* WP4O12 in C2/c, #15: r²SCAN+U magnitude of the spin contribution to the tungsten magnetic moment in the presence of SOC 0.94 μ_B
* CsCrVI6 in P312, #149: r²SCAN+U+rVV10 magnitude of the spin contribution to the chromium magnetic moment in the presence of SOC 3.25 μ_B, magnitude of the spin contribution to the vanadium magnetic moment in the presence of SOC 2.65 μ_B, net spin moment with SOC 6.02 μB per formula unit
* K2UOs3O12 in C2: r²SCAN magnitude of the spin contribution to the osmium magnetic moment in the presence of SOC 0.59 μ_B
* CuWO4 in P21/c, #14: r²SCAN magnitude of the spin contribution to the copper magnetic moment in the presence of SOC 0.65 μ_B
* Ti2VIr2CuAl2 in P-4m2, #115: r²SCAN magnitude of the spin contribution to the vanadium magnetic moment in the presence of SOC 2.00 μ_B, net spin moment with SOC 2.15 μB per formula unit
* Heusler Ru2MnSb: r²SCAN magnitude of the spin contribution to the ruthenium magnetic moment in the presence of SOC 0.17 μ_B, magnitude of the spin contribution to the manganese magnetic moment in the presence of SOC 3.85 μ_B
* Cr2Ru5Ir in Amm2, #38: r²SCAN magnitude of the spin contribution to the chromium magnetic moment in the presence of SOC 2.41 μ_B, magnitude of the spin contribution to the ruthenium magnetic moment in the presence of SOC 0.62 μ_B, magnitude of the spin contribution to the iridium magnetic moment in the presence of SOC 0.31 μ_B, net spin moment with SOC 1.68 μB per formula unit
* Tl2FePd3S6 in P-3m1, #164: r²SCAN magnitude of the spin contribution to the iron magnetic moment in the presence of SOC 2.08 μ_B
* Cs2Li2PuO4 in C2/m, #12: r²SCAN+U magnitude of the spin contribution to the plutonium magnetic moment in the presence of SOC 3.40 μ_B
* V2Pd9Au in P4/mmm, #123: r²SCAN magnitude of the spin contribution to the vanadium magnetic moment in the presence of SOC 1.56 μ_B
* orthorhombic MnSb2S4: r²SCAN magnitude of the spin contribution to the manganese magnetic moment in the presence of SOC 4.28 μ_B